Calculated properties

NaLuHg2F6 (Cmcm) was studied in r2SCAN, where its unit cell volume (Z = 4) equals 627.2 Å³.
Within PBEsol, Bi₂AsSe (#12) is found to have a unit cell volume (Z = 2) of 214.2 Å³.
Within r2SCAN, Ti2TlC (P63/mmc) is found to have a unit cell volume of 122.2 Å³, a number of formula units Z of 2 and a volume per atom of 15.27 Å³.
Within SevenNet-l3i5 (machine-learned potential), TiNb₉ (#123) is found to have a unit cell volume (10 atoms) of 181.3 Å³.
Sn2S3Te (R-3m) was studied in PET-OMAD-S (machine-learned potential), where its unit cell volume (hexagonal axes) equals 904.3 Å³ and its number of formula units Z equals 6.
Within PBE+D3(BJ), Nb₂S₃Se (#156) is found to have a unit cell volume of 116.1 Å³, a number of formula units Z of 1 and a volume per atom of 19.34 Å³.
Within r2SCAN+rVV10, Ag₂CdSnSe₄ (#121) is found to have a unit cell volume (Z = 2) of 440.6 Å³.
C₆H₆ClNO₂ (#14) was studied in r2SCAN+rVV10, where its unit cell volume equals 653.4 Å³ and its number of formula units Z equals 4.
In₃GaSe₄ (#221) was studied in GAM, where its unit cell volume equals 219.9 Å³, its number of formula units Z equals 1 and its volume per atom equals 27.48 Å³.
Within PBEsol, Hf₄Zr₂C₅N (#8) is found to have a unit cell volume of 294.1 Å³, a number of formula units Z of 2 and a volume per atom of 12.25 Å³.
NbAuAl (#187) was studied in r2SCAN+rVV10, where its unit cell volume equals 50.16 Å³ and its number of formula units Z equals 1.
Within r2SCAN, Li₂Y₂FeS₅ (#11) is found to have a unit cell volume (80 atoms) of 1626 Å³.